Computed values

At the r2SCAN level, Nd2MgIrO6 in P21/c shows a principal EFG component Vzz at the Mg site of 0.69 ×10²¹ V/m², an EFG asymmetry (Mg) of 0.22, a magnitude of CQ(Mg) of 3.34 MHz and a highest-frequency Mg NQR line of 0.992 MHz. At the r²SCAN with HSE06 band edges level, N on O's site in BaMo3O10 in P21/c (site 4e at 0.37 0.12 0.11) shows a ZPL energy for electron capture by the 0 charge state of 1.89 eV, a structural relaxation energy after a defect of charge 0 captures an electron of 1.17 eV, an average phonon energy for electron capture in charge state 0 of 55 meV, a S (Huang–Rhys, lower bound) for e⁻ capture at q = 0 of 21.2, a classical CC-diagram barrier to nonradiative electron trapping by a defect of charge 0 of 0.11 eV and an emission maximum assuming radiative electron capture by a center of charge 0 of 0.72 eV. At the OFR2 level, RhCu2Ga in P4/mmm (+3% uniaxial strain along [110], other dimensions held) shows a density of states within about 0.2 eV of the Fermi energy of 0.242 states/eV per atom, a Fermi velocity averaged over the Fermi surface of 6.339 10⁵ m/s, a strain energy per atom of 10.13 meV per atom and a uniaxial tensile stress (negative in compression) of 8.421 GPa. At the r²SCAN+U+rVV10 level, CdCoBr4 in C222_1 shows a hole mass along the b-axis of 3.8 mₑ, a hole effective mass along a of 4.4 mₑ and an effective mass of holes in the c direction of 8.8 mₑ. According to r2SCAN, Nb2Pt3 in Immm has an electronic density of states at the Fermi level N(EF) of 0.56 per eV per atom. According to r2SCAN, neutral interstitial germanium (Ge_i) in BaRh6Ge4 in P-6m2 (33-atom cell) has a greatest distance moved by any host atom of 0.474 Å. According to r2SCAN, CrRhIr2 in Ama2 has a density of states at the Fermi level with spin-orbit coupling of 0.87 per eV per atom and an atomisation energy per atom including spin-orbit effects of 5.57 eV/atom. At the r²SCAN+rVV10 level, a-Hf17.1Nb14O69 (remark: a learned potential made the glass) shows a mass density of 6.983 g/cm^3, an E of 119.143 GPa, an average number of nearest neighbors per cation of 6.194, a bond length (mean) of 2.056 Å and a formation energy of -3.302 eV/atom. According to r2SCAN, SrNiGa in C2/m has a bare intraband plasma frequency ħω_p of 3.78 eV, a smallest principal Drude plasma energy ħω_p of 2.62 eV, a lowest plasmon excitation energy of 11.80 eV, a plasmonic quality factor −ε1/ε2 at 633 nm of 0.30, an opaque-surface solar absorptance α_sol of 39 % and a visible light transmittance of a 10 nm film of 34 %. According to r²SCAN+rVV10, trigonal BaZnO2 (01-12) grown on 2H-AgAlO2 (10-10) has an ideal work of separation (W_sep) of 1.14 J/m², a smallest cross-interface atomic separation of 1.85 Å and an interfacial dipole shift of -1.31 eV. At the r2SCAN level, TaNb12Pt3 in Pmmm shows a N_5d(EF) of Ta in states/(eV·Ta atom) of 0.81, a N_4d(EF) of Nb in states/(eV·Nb atom) of 0.97 and a N_5d(EF) of Pt in states/(eV·Pt atom) of 0.44. According to r²SCAN+rVV10 shifted to the HSE06 gap, C9H15CoNO7P2 in Cc has a 589 nm refractive index along an indicatrix axis inclined at 44° to a of 1.55, an index of refraction along b at a wavelength of 589 nm of 1.66 and a n(589 nm) at 21° from c of 1.66.